With r²SCAN, we obtain for As₂BaHfO₈ (C2/m) (on the lattice of BaTiAs2O8) a mean nearest-neighbour distance of 1.790 Å and a mean distance between the hafnium site and the 6 closest atoms of 2.053 Å.
With HSE06 + spin-orbit coupling, we obtain for CB electrons in NaTaN₂ (sodium tantalum nitride) (R3̄m) a maximum power factor per unit relaxation time (PF/τ) at room temperature of 15 ×10¹⁰ W/(m K² s), a maximum power factor per unit relaxation time (PF/τ) at 600 K of 44 ×10¹⁰ W/(m K² s) and a maximum power factor per unit relaxation time (PF/τ) at 900 K of 82 ×10¹⁰ W/(m K² s).